DFT results

zinc-blende BeS (F-43m)
functional: r2SCAN+D3
volume of the conventional unit cell (8 atoms): 113.6 Å³
volume per atom: 14.20 Å³